crystal & space group & system & functional & result \\
\hline
SiS & Cmc21 & +2% biaxial strain in the (010) plane & HSE06+D3(BJ) & wavenumber of the lowest-lying optical phonon at the Brillouin zone centre (negative if imaginary) 26.91 cm^-1 \\
rhombohedral In4Ga3P7 & R3m, no. 160 & - & PET-OMAD-S (machine-learned potential) & wavenumber of the lowest-lying optical phonon at the Brillouin zone centre (negative if imaginary) 31.93 cm^-1; orientation-averaged phonon thermal conductivity at room temperature 25.96 W/m-K; κph(300 K) perpendicular to the c axis 28.61 W/m-K; κL along the c axis at room temperature 20.65 W/m-K; direction-averaged lattice contribution to the thermal conductivity at room temperature with every element isotopically pure 26.42 W/m-K \\